First-principles data

Formula	Symmetry	Functional	in-plane m_h* [m_e]	Valence-band density-of-states effective mass [m_e]	Valence band effective density of states N_v at 300 K [per cm³]	Valence-band separation E_v1 − E_v2 within the VBM spin channel [eV]	Splitting between the highest spin-up and highest spin-down valence states [eV]
C10H18Cu2N4O10	P-1	r2SCAN+rVV10	6.6	6.9	4.6e+20	0.01	0.45